Simulation summary

NiAs-type TiS by PBEsol -> volume of the unit cell 57.04 Å³, number of atoms in the cell 4
HfTi2Ta2NbN6 (space group Pmm2, no. 25) by r2SCAN -> volume of the unit cell (12 atoms) 125.9 Å³
cubic perovskite LaAlO3 by LDA -> volume of the unit cell 52.60 Å³, number of atoms in the cell 5
LiSbSe2 (space group R-3m) by r2SCAN -> volume of the unit cell (hexagonal axes, 12 atoms) 278.6 Å³, volume per atom 23.22 Å³
wolframite NiWO4 by r2SCAN (remark: not the ground state) -> volume of the unit cell (Z = 2) 127.2 Å³
Rb2KIrBr6 (space group Fm-3m, no. 225) by PBEsol -> volume of the unit cell 1331 Å³, number of formula units Z 4, volume per atom 33.27 Å³
AgTi (space group P-6m2, no. 187) by MACE-MPA-0 (machine-learned potential) -> volume of the unit cell 106.1 Å³, number of atoms in the cell 6
RuCrCN (space group P63mc, no. 186) by MACE-MPA-0 (machine-learned potential) -> volume of the unit cell (Z = 2) 69.06 Å³, volume per atom 8.633 Å³